Calculated properties

crystal & symmetry & method & unit cell volume (8 atoms) [Å³] & volume per atom [Å³] \\
\hline
KCrO2 & C2/m & PBEsol & 93.55 & 11.69 \\